formula & space group & system & method & remark & result & measured \\
\hline
barium nickel oxide Ba$_3$NiO$_4$ & R$\bar{3}$c & substitutional silicon on the oxygen site (Si$_{O}$) (next to 1 Ni), 6.25% Si & HISS & - & calculated maximum gap around the Fermi energy 1.768 eV; calculated energy of the lowest unoccupied state relative to the highest occupied state 1.768 eV; cell spin magnetic moment 8 Bohr magnetons; largest local magnetic moment (spin contribution) 1.575 Bohr magnetons & - \\
bismuth tantalum oxide Bi$_4$Ta$_2$O$_{11}$ & P$\bar{1}$ & substitutional phosphorus on the oxygen site (P$_{O}$) (site 4 of 11), 1 in 22 & LDA & doubtful & calculated maximum gap around the Fermi energy 1.378 eV & - \\
β-zinc molybdate & - & substitutional selenium on the zinc site (Se$_{Zn}$), 1 in 4 & BEEF-vdW & doubtful: the run may have ended in a false, metastable or unconverged electronic or spin state & calculated maximum gap around the Fermi energy 2.409 eV; calculated energy of the lowest unoccupied state relative to the highest occupied state 0.000 eV & undoped ZnMoO4 (wolframite, P2/c): band gap 3.22 eV \\
FHK$_2$ & P4/mmm & - & HSEsol & - & calculated maximum gap around the Fermi energy 5.104 eV; calculated energy of the lowest unoccupied state relative to the highest occupied state 5.104 eV & - \\
YSc2In3Te6 & C2/m & Tl substituting for In (site 2 of 2), 1 in 9 & HSE06 & - & calculated maximum gap around the Fermi energy 0.289 eV; calculated energy of the lowest unoccupied state relative to the highest occupied state 0.289 eV & - \\
Pb$_3$SSe$_3$Sn & Pmm2 & neutral selenium-site vacancy (V$_{Se}$) (site 3 of 3), 32-atom cell & HSE06 & - & calculated maximum gap around the Fermi energy 0.268 eV; calculated energy of the lowest unoccupied state relative to the highest occupied state 0.268 eV & - \\
K2PtCl6-type rubidium hafnium chloride & - & neutral hafnium self-interstitial (Hf$_{i}$), 36-atom cell & WC & doubtful: the moment doesn't fit the electron count, so bands are partly filled on this k-mesh & calculated maximum gap around the Fermi energy 3.368 eV; calculated energy of the lowest unoccupied state relative to the highest occupied state 0.000 eV & - \\
ordered GaAs$_{0.625}$Sb$_{0.375}$ & P$\bar{4}$ & neutral gallium-on-antimony antisite defect (Ga$_{Sb}$) (site 1 of 2), 32-atom cell & HSE06 & - & calculated maximum gap around the Fermi energy 0.525 eV; calculated energy of the lowest unoccupied state relative to the highest occupied state 0.000 eV & - \\
cinnabar-phase cadmium telluride & - & substitutional aluminum on the cadmium site (Al$_{Cd}$), 1 in 12 & HSE06 & - & calculated maximum gap around the Fermi energy 0.752 eV; calculated energy of the lowest unoccupied state relative to the highest occupied state 0.000 eV & undoped CdTe (phase not stated): band gap 1.44 eV (298 K, one of two phases listed, phase not identified) \\
ordered SnTe$_{0.25}$S$_{1.75}$ & - & neutral sulfur-site vacancy (V$_{S}$) (site 3 of 3) in a sheet, 36-atom cell & r2SCAN+D3(BJ) & - & calculated maximum gap around the Fermi energy 1.194 eV; calculated energy of the lowest unoccupied state relative to the highest occupied state 0.000 eV & - \\
In$_2$Te$_3$ (indium(III) telluride) & - & ultrathin sheet & HSE12 & - & calculated maximum gap around the Fermi energy 1.716 eV; calculated energy of the lowest unoccupied state relative to the highest occupied state 1.716 eV & - \\
ordered In$_{0.75}$Ga$_{0.25}$Se$_{0.5}$S$_{0.5}$ & Pm & - & rev-vdW-DF2 & - & calculated maximum gap around the Fermi energy 0.434 eV; calculated energy of the lowest unoccupied state relative to the highest occupied state 0.434 eV & - \\